Computed values

film of tetragonal niobium phosphide (001) on tetragonal digallium pentatelluride (101)
functional: r²SCAN+rVV10
minimum interfacial distance: 2.75 Å

film of fcc silver(111) on rhombohedral copper gallium oxide (11$\bar{2}$0), lattice match 3
functional: r²SCAN+rVV10
minimum interfacial distance: 2.46 Å
interfacial dipole energy: 0.148 eV

film of silica(101) [I$\bar{4}$2d] on rhombohedral potassium lanthanum sulfide (0001)
functional: r²SCAN+rVV10
minimum interfacial distance: 2.51 Å

P3121 GeO2(01-11) on Ia-3 Ho2O3(100), fit 2
functional: r²SCAN+rVV10
minimum interfacial distance: 1.68 Å

film of tetragonal ditungsten boride (101) on orthorhombic Ba$_{2}$ZnSb$_{2}$(110)
functional: r²SCAN+rVV10
minimum interfacial distance: 2.73 Å
interfacial dipole energy: 2.21 eV

film of cubic yttrium hexaboride (111) on orthorhombic silver sulfate (001)
functional: r²SCAN+rVV10
minimum interfacial distance: 2.29 Å
interfacial dipole energy: -0.232 eV

film of hexagonal YCu$_{5}$(10$\bar{1}$0) on rhombohedral NaErS$_{2}$(0001)
functional: r²SCAN+rVV10
minimum interfacial distance: 2.53 Å
interfacial dipole energy: 2.33 eV

film of hexagonal nickel arsenide (10$\bar{1}$0) on rhombohedral CuRhO$_{2}$(01$\bar{1}$2)
functional: r²SCAN+rVV10
minimum interfacial distance: 1.85 Å
interfacial dipole energy: 0.25 eV

film of tetragonal niobium phosphide (001) on cubic LaZn(100)
functional: r²SCAN+rVV10
minimum interfacial distance: 2.54 Å

film of cubic TbHg(110) on orthorhombic SrCaSi(001)
functional: r²SCAN+rVV10
minimum interfacial distance: 2.87 Å
interfacial dipole energy: 1.46 eV

film of tetragonal iron platinum (001) on monoclinic gallium oxide (100)
functional: r²SCAN+rVV10
minimum interfacial distance: 2.03 Å
interfacial dipole energy: 0.620 eV

film of L10 platinum manganese (110) on orthorhombic Ba$_{2}$ZnSb$_{2}$(011)
functional: r²SCAN+rVV10
minimum interfacial distance: 2.55 Å
interfacial dipole energy: 1.47 eV

P63/mmc Ho(0001) on P41212 SiO2(101)
functional: r²SCAN+rVV10
minimum interfacial distance: 2.27 Å
interfacial dipole energy: -2.33 eV

film of fcc thorium(100) on cubic carbon(100)
functional: r²SCAN+rVV10
minimum interfacial distance: 2.50 Å
interfacial dipole energy: -1.63 eV

film of cubic silver oxide (100) on tetragonal BaZrN$_{2}$(001)
functional: r²SCAN+rVV10
minimum interfacial distance: 2.10 Å
interfacial dipole energy: 2.73 eV

film of titanium dioxide (110) [P4$_{2}$/mnm] on cubic silicon(111)
functional: r²SCAN+rVV10
minimum interfacial distance: 1.70 Å